SrMg2BiSb (P3m1), holes by HSE06 + SOC => maximum S²σ/τ at 300 K for abs(S) ≥ 100 μV/K 3.8 ×10¹⁰ W/(m K² s)
La5CoSb2 (Pbam), 121Sb Mössbauer spectrum by r²SCAN+rVV10 => δ$_{IS}$ (Sb, rel. to InSb) 1.43 mm/s, signed quadrupole coupling constant (QCC) of Sb -1.52 mm/s, antimony electric field gradient (V$_{zz}$) 3.48 ×10²¹ V/m², Sb quadrupolar asymmetry parameter η$_{Q}$ 0.73
AlNbO$_{4}$ (F$\bar{4}$3m) by r²SCAN+D3(BJ)-ATM => lowest zone-center optical phonon frequency (negative if imaginary) 29.32 cm⁻¹, orientationally averaged electronic relative permittivity ε$_{r}$,∞ 2.224, mean long-wavelength refractive index 1.491, signed birefringence (n$_{ε}$ − n$_{ω}$) 0.000
cubic BaFeO$_{3}$ (Pm$\bar{3}$m), ε$_{biax}$ = -1.2% in the (111) plane by PBEsol => lowest zone-center optical phonon frequency (negative if imaginary) 171.8 cm⁻¹
Ba$_{5}$SrO$_{6}$ (C2/m), missing Ba atom (v$_\text{Ba}$), 4g position, fractional coordinates 0, 0.34, 0, growth environment where the defect forms most readily by r²SCAN with HSE06 band edges (remark: further charges may be stable) => formation energy at the VBM for charge state -1 2.98 eV, formation energy at the VBM for charge state -2 3.67 eV
MgAl$_{2}$P$_{2}$ (P6$_{3}$/mmc) by PET-OMAD-S (machine-learned potential) => C44 27.92 GPa, isotropic Poisson ratio (VRH) 0.269, polycrystalline longitudinal elastic wave velocity v$_{l}$ 7.138 km s⁻¹, isotropic aggregate V$_{S}$ 4.014 km s⁻¹, elastic-constant Debye temperature T$_{D}$ 495.4 K
Ag$_{2}$HgSF$_{2}$ (Cmcm) by r2SCAN => valence-band separation E$_{v1}$ − E$_{v2}$ 0.29 eV
Sr$_{2}$MnSnO$_{6}$ (I4/m), biaxially strained by +2.4% in the (001) plane, cell otherwise fixed by DD-r²SCANH => theoretical energy band gap 1.8 eV
(201) NOF$_{3}$ surface (Cc) by r²SCAN+rVV10 => specific surface energy 0.1 J/m²
BaSn$_{2}$ (P6$_{3}$/mmc) by r2SCAN => enthalpy of formation -0.6 eV atom⁻¹
Sr$_{2}$Bi$_{2}$O$_{2}$Se$_{3}$ (C2/m), F dopant on an O site (F$_\text{O}$), Δμ at the growth limit of lowest defect ΔH$_{f}$ by r²SCAN with HSE06 band edges => E$_{form}$ (E$_{F}$ at midgap) 0.53 eV
Sr$_{3}$Sb$_{2}$ (P$\bar{3}$m1) by r²SCAN+rVV10 => C$_{11}$ 59.1 GPa, C$_{12}$ 26.6 GPa, C$_{13}$ 24.8 GPa, C$_{33}$ 33.1 GPa, C$_{44}$ 22.9 GPa, C$_{14}$ -5.0 GPa
W$_{2}$IrRu (I4/mmm), lattice fixed to that of W$_{2}$IrCo by MACE-MPA-0 (machine-learned potential) => lowest zone-center optical phonon frequency (negative if imaginary) 127.1 cm⁻¹
(131) Zr$_{6}$C$_{3}$N$_{2}$ surface (C2/m), Zr$_{6}$C$_{3}$N$_{2}$-terminated, with Zr$_{6}$C$_{3}$N$_{2}$ beneath by r2SCAN => isotropic part of the surface stress tensor (positive for tension) 3.1 N/m
CuAlSnSe$_{4}$ (I$\bar{4}$), at 300 kelvin by r²SCAN+rVV10 => frequency ω at which the normalized cumulative κ$_{L}$ of 100 nm grains reaches 50% 42 cm⁻¹, frequency ω at which the normalized cumulative κ$_{L}$ of 100 nm grains reaches 90% 73 cm⁻¹
RbUTaS$_{6}$ (P312) by r²SCAN+rVV10 => bulk modulus K 24 GPa